{"compound": "TaNb2Pd", "space_group": "#65", "method": "r²SCAN", "quadrupole coupling size (Nb) [MHz]": 33.2, "highest NQR line (Nb) [MHz]": 5.52, "field gradient Vzz (Pd) [×10²¹ V/m²]": -4.65, "field gradient's asymmetry (Pd)": 0.05, "quadrupole coupling size (Pd) [MHz]": 74.2, "highest NQR line (Pd) [MHz]": 22.2}
{"compound": "LaMn2Ni3", "space_group": "#191", "method": "r²SCAN", "quadrupole coupling size (Mn) [MHz]": 36.2, "highest NQR line (Mn) [MHz]": 10.9, "field gradient Vzz (Ni) [×10²¹ V/m²]": -1.42, "field gradient's asymmetry (Ni)": 0.33, "quadrupole coupling size (Ni) [MHz]": 5.57, "highest NQR line (Ni) [MHz]": 2.83}
{"compound": "Rb5As2I2", "space_group": "#64", "method": "r2SCAN+rVV10", "quadrupole coupling size (I) [MHz]": 72.8, "highest NQR line (I) [MHz]": 21.5}
{"compound": "TaPtAl", "space_group": "#107", "method": "r²SCAN", "quadrupole coupling size (Al) [MHz]": 3.51, "highest NQR line (Al) [MHz]": 1.05}
{"compound": "ZnMnAl4Se8", "space_group": "#5", "method": "r²SCAN", "quadrupole coupling size (Mn) [MHz]": 8.22, "highest NQR line (Mn) [MHz]": 2.44}
{"compound": "tetragonal strontium nickel tungstate", "method": "r2SCAN+U", "quadrupole coupling size (Ni) [MHz]": 2.34, "highest NQR line (Ni) [MHz]": 1.17, "field gradient Vzz (W) [×10²¹ V/m²]": 2.41, "field gradient's asymmetry (W)": 0.08}
{"compound": "Gd3WO6Cl3", "space_group": "#176", "method": "r²SCAN", "quadrupole coupling size (Cl) [MHz]": 7.84, "highest NQR line (Cl) [MHz]": 4.11}
{"compound": "Li2MgHfSe4", "space_group": "#10", "method": "r²SCAN", "quadrupole coupling size (Hf) [MHz]": 935, "highest NQR line (Hf) [MHz]": 200}
{"compound": "C14H11NO3S", "space_group": "#2", "method": "r2SCAN+rVV10", "quadrupole coupling size (S) [MHz]": 26.1, "highest NQR line (S) [MHz]": 13.4}
{"compound": "InSbTe3", "space_group": "#62", "method": "r2SCAN+rVV10", "quadrupole coupling size (Sb) [MHz]": 226, "highest NQR line (Sb) [MHz]": 67.7}
{"compound": "MnMoN2", "space_group": "Pbcm", "method": "r²SCAN", "quadrupole coupling size (Mo) [MHz]": 1.73, "highest NQR line (Mo) [MHz]": 0.515, "field gradient Vzz (N) [×10²¹ V/m²]": -0.84, "field gradient's asymmetry (N)": 0.06, "quadrupole coupling size (N) [MHz]": 0.414, "highest NQR line (N) [MHz]": 0.316}
{"compound": "MgPd2ZnAl2", "space_group": "#164", "method": "r²SCAN", "quadrupole coupling size (Pd) [MHz]": 2.87, "highest NQR line (Pd) [MHz]": 0.862, "field gradient Vzz (Zn) [×10²¹ V/m²]": -0.51, "field gradient's asymmetry (Zn)": 0.00, "quadrupole coupling size (Zn) [MHz]": 1.50, "highest NQR line (Zn) [MHz]": 0.451}
{"compound": "GdIrIn", "space_group": "#189", "method": "r²SCAN", "quadrupole coupling size (In) [MHz]": 72.2, "highest NQR line (In) [MHz]": 11.8}
{"compound": "BaCaLa2Ir", "space_group": "#123", "method": "r²SCAN", "quadrupole coupling size (Ca) [MHz]": 6.56, "highest NQR line (Ca) [MHz]": 1.41}
{"compound": "Sr4GaBi", "space_group": "#15", "method": "r²SCAN", "quadrupole coupling size (Bi) [MHz]": 156, "highest NQR line (Bi) [MHz]": 24.7}
{"compound": "Sc4RuZnGa2", "space_group": "#166", "method": "r²SCAN", "quadrupole coupling size (Zn) [MHz]": 4.72, "highest NQR line (Zn) [MHz]": 1.42, "field gradient Vzz (Ga) [×10²¹ V/m²]": 0.94, "field gradient's asymmetry (Ga)": 0.00, "quadrupole coupling size (Ga) [MHz]": 3.89, "highest NQR line (Ga) [MHz]": 1.95}